We ran r2SCAN on trigonal Ag1 F6 Ti1 Tl1 in P3 and found that its energy above hull is 26 meV/atom, its cohesive energy is 4.43 eV/atom, its density is 5.41 g/cm³ and its formation energy with spin-orbit coupling is -2.751 eV/atom.

We ran r²SCAN+rVV10 on monoclinic Rb2 S6 Sr2 U1 in C2/m and found that its energy above hull is 51 meV/atom, its cohesive energy is 4.56 eV/atom, its density is 3.73 g/cm³ and its formation energy with spin-orbit coupling is -1.845 eV/atom.

When rhombohedral Bi2 Mn1 Na1 O6 in R3 is calculated with r²SCAN+U, the energy above hull is 57 meV/atom, the density is 7.57 g/cm³ and the formation energy with spin-orbit coupling is -1.437 eV/atom.

We ran r²SCAN+rVV10 on monoclinic Ga2 S1 Se1 Te1 in Cc and found that its energy above hull is 37 meV/atom, its cohesive energy is 3.48 eV/atom, its density is 4.77 g/cm³ and its formation energy with spin-orbit coupling is -0.604 eV/atom.

When triclinic C11H15N3O4S in P-1 is calculated with r²SCAN+rVV10, the energy above hull is 306 meV/atom, the cohesive energy is 4.57 eV/atom and the density is 1.50 g/cm³.

We ran r²SCAN+U on CuNi3O4 in Cmmm and found that its energy above hull is 35 meV/atom and its density is 6.79 g/cm³.

We ran r2SCAN on tetragonal tricalcium aluminate (Ca3Al2O6) in I4/mmm and found that its energy above hull is 42 meV/atom, its cohesive energy is 6.02 eV/atom and its density is 3.56 g/cm³. Experimentally, Ca3Al2O6 (cubic, Pa-3) has a density of 3.04 g/cm³ (298 K).

We ran r2SCAN on cubic Si23 Zn1 in Pm-3n and found that its energy above hull is 124 meV/atom, its cohesive energy is 4.41 eV/atom and its density is 2.23 g/cm³.

When tetragonal silver aluminum oxide (AgAlO2) in I-42d is calculated with r2SCAN, the energy above hull is 84 meV/atom, the cohesive energy is 5.13 eV/atom and the density is 5.48 g/cm³.

When monoclinic Cl6 Cu1 Pt1 in C2/m is calculated with r²SCAN+rVV10, the energy above hull is 10 meV/atom, the cohesive energy is 2.96 eV/atom, the density is 4.45 g/cm³ and the formation energy with spin-orbit coupling is -0.701 eV/atom.

We ran r²SCAN+rVV10 on triclinic F14 Sb2 Xe1 in P-1 and found that its energy above hull is 12 meV/atom, its cohesive energy is 3.02 eV/atom, its density is 4.35 g/cm³ and its formation energy with spin-orbit coupling is -1.961 eV/atom. Measurements on it find a density of 3.98 g/cm³ (triclinic).

We ran r²SCAN+rVV10 on PdC10N2H10I2 in C2/m and found that its energy above hull is 212 meV/atom, its cohesive energy is 4.75 eV/atom, its density is 2.71 g/cm³ and its formation energy with spin-orbit coupling is -0.052 eV/atom.

We ran r²SCAN+rVV10 on C8H24Cl2N2O in C2/c and found that its energy above hull is 53 meV/atom, its cohesive energy is 3.97 eV/atom and its density is 1.26 g/cm³.

When tetragonal Ce1 Ge2 Hf1 O8 in I-4m2 is calculated with r2SCAN, the energy above hull is 59 meV/atom, the cohesive energy is 6.14 eV/atom, the density is 6.53 g/cm³ and the formation energy with spin-orbit coupling is -2.739 eV/atom.

When rhombohedral Br1 F1 I1 Np1 in R3m is calculated with r²SCAN+rVV10, the energy above hull is 0.0 meV/atom, the cohesive energy is 4.74 eV/atom, the density is 6.85 g/cm³ and the formation energy with spin-orbit coupling is -2.486 eV/atom.

When orthorhombic Ag1 H4 Na3 in Pmn2_1 is calculated with r2SCAN, the energy above hull is 42 meV/atom, the cohesive energy is 2.10 eV/atom and the density is 2.52 g/cm³.

We ran r²SCAN+rVV10 on trigonal Rb2 S3 Se1 Y2 in P3m1 and found that its energy above hull is 5 meV/atom, its cohesive energy is 4.93 eV/atom and its density is 3.93 g/cm³.

When orthorhombic Cr1 O1 S6 Y4 in Pmn2_1 is calculated with r2SCAN, the energy above hull is 60 meV/atom, the cohesive energy is 5.70 eV/atom and the density is 4.39 g/cm³.

We ran r²SCAN+U on rhombohedral Np1 O12 Sc6 in R-3 and found that its energy above hull is 0.0 meV/atom and its density is 5.16 g/cm³.

We ran r²SCAN+U on hexagonal Co3 O8 Sn1 in P6_3mc and found that its energy above hull is 187 meV/atom, its density is 5.59 g/cm³ and its formation energy with spin-orbit coupling is -1.067 eV/atom.

When LuTeBr in Pmmn is calculated with r²SCAN+rVV10, the energy above hull is 22 meV/atom, the cohesive energy is 4.61 eV/atom, the density is 6.44 g/cm³ and the formation energy with spin-orbit coupling is -1.746 eV/atom.

When monoclinic N2 Np1 Rb1 in C2/m is calculated with r2SCAN, the energy above hull is 0.0 meV/atom, the cohesive energy is 4.75 eV/atom, the density is 7.82 g/cm³ and the formation energy with spin-orbit coupling is -1.094 eV/atom.

We ran r²SCAN+rVV10 on tetragonal Br7 Ge2 Tl3 in I4/mmm and found that its energy above hull is 53 meV/atom, its cohesive energy is 2.86 eV/atom, its density is 5.57 g/cm³ and its formation energy with spin-orbit coupling is -0.682 eV/atom.

We ran r²SCAN+rVV10 on rhombohedral caesium dichloroiodide (CsICl2) in R-3m and found that its energy above hull is 104 meV/atom, its cohesive energy is 2.50 eV/atom, its density is 2.68 g/cm³ and its formation energy with spin-orbit coupling is -1.285 eV/atom. In the lab, CsICl2 (orthorhombic) shows a density of 3.68 g/cm³.